r²SCAN gives interstitial H at the type-A CoSi2(111)/Si(111) interface (1.95×10¹⁴ per cm²) (remark: the contact is strongly strained; an idealized interface; this method failed its lab check) an energy of an interstitial in bulk Si relative to the main interface site of 0.83 eV, an E(interstitial at interface) − E(main interface site) of 0.00 eV and an energy change on moving from the main interface site to an interstitial site in the interior of CoSi2 of -0.01 eV.